DFT results

| Compound | Symmetry | Functional | Result |
|---|---|---|---|
| Cu1 Mn1 Sb1 | No. 119 | PBE | unit cell volume 113.0 Å³; number of formula units Z 2 |
| Ca2 Cu1 O3 | No. 71 | optB88-vdW | volume of the conventional unit cell (12 atoms) 152.5 Å³ |
| Ba4In2Te2S5 | P4/mbm | r2SCAN+rVV10 | unit cell volume (Z = 2) 773.5 Å³ |
| Ni3Ga3Ge2 | R-3m | r²SCAN | unit cell volume (hexagonal axes, Z = 3) 339.8 Å³; volume per atom 14.16 Å³ |
| Cu3 Nb1 V2 | No. 123 | vdW-DF-C09 | unit cell volume 77.72 Å³; number of formula units Z 1 |
| CdAlBSe4 | I-4 | r2SCAN+rVV10 | unit cell volume 310.9 Å³; number of formula units Z 2 |
| Ga1 Ni3 Si1 Zn1 | No. 187 | r²SCAN | unit cell volume 80.04 Å³; number of formula units Z 1 |
| Au2 In1 O4 | No. 88 | PBEsol | volume of the conventional unit cell (28 atoms) 343.3 Å³ |
| α-MoB₂ | No. 191 | PBE | volume of the unit cell 26.41 Å³; number of atoms in the cell 3 |
| Nb3C | Immm | r²SCAN | unit-cell volume (8 atoms) 123.9 Å³; volume per atom 15.49 Å³ |
| Co1 Si1 V1 | No. 216 | LDA | volume of the unit cell 150.2 Å³; number of atoms in the cell 12; volume per atom 12.52 Å³ |
| Al1 Ga3 P3 Sb1 | No. 160 | MACE-MPA-0 (machine-learned potential) | unit cell volume (hexagonal axes) 546.2 Å³; number of formula units Z 3; volume per atom 22.76 Å³ |
| Li1 N1 S3 | No. 167 | LDA | cell volume V (hexagonal axes) 459.2 Å³; number of atoms in the cell 30 |
| Bi1 Lu4 P3 | No. 221 | r²SCAN | conventional cell volume 187.1 Å³; number of formula units Z 1 |
| Cu1 Pt3 Y2 | No. 166 | r²SCAN | volume of the unit cell (hexagonal axes) 324.9 Å³; number of atoms in the cell 18 |
| LaRu2Si2B | P4/mmm | r²SCAN | unit cell volume (6 atoms) 93.73 Å³; volume per atom 15.62 Å³ |
| F4 Na1 Y1 | No. 166 | PBE | volume of the unit cell (hexagonal axes, Z = 3) 260.4 Å³; volume per atom 14.47 Å³ |
| Ge | No. 12 | vdW-DF2 | unit cell volume 346.4 Å³; number of atoms in the cell 12; volume per atom 28.87 Å³ |
| Cd1 Cu2 S4 Si1 | No. 121 | HSE06 | unit cell volume 311.0 Å³; number of formula units Z 2 |
| rhombohedral K₂Sn₂O₃ | - | PBEsol | unit cell volume (hexagonal axes) 442.7 Å³; number of formula units Z 3 |
| B2 N1 P1 | No. 26 | r²SCAN | unit cell volume 69.42 Å³; number of atoms in the cell 8; volume per atom 8.678 Å³ |
| H3 O3 Tm1 | No. 9 | optB86b-vdW | unit cell volume (Z = 4) 263.2 Å³ |
| Au1 In1 O3 | No. 15 | PBE | unit-cell volume 285.5 Å³; number of atoms in the cell 20 |
| Na3LiF4 | Pm-3m | PBEsol | conventional cell volume 92.17 Å³; number of formula units Z 1 |